Computed values

We ran r²SCAN+rVV10 on LuBiTe3 in #160 and found that its conventional cell volume (hexagonal axes) is 507.6 Å³ and its number of atoms in the cell is 15.

We ran TPSS on Pd2GeSi in #26 and found that its unit cell volume is 123.4 Å³ and its number of atoms in the cell is 8.

We ran HSE06 on K2CuAuI6 in #139 and found that its unit cell volume (20 atoms) is 816.9 Å³.

When Cd3Zn2S4Se in #44 is calculated with r2SCAN, the unit cell volume is 386.5 Å³, the number of formula units Z is 2 and the volume per atom is 19.33 Å³.